When intermetallic CoNi$_{2}$Pt$_{3}$Cu$_{6}$ in C2/m, no. 12 is calculated with DFT-r2SCAN, the unit-cell volume is 301.2 Å³ and the number of formula units Z is 2.
We ran DFT-HSE06 on Cu$_{2}$BeZrTe$_{4}$ (copper beryllium zirconium telluride) in P$\bar{4}$2m, no. 111 and found that its unit-cell volume is 218.9 Å³ and its number of atoms in the cell is 8.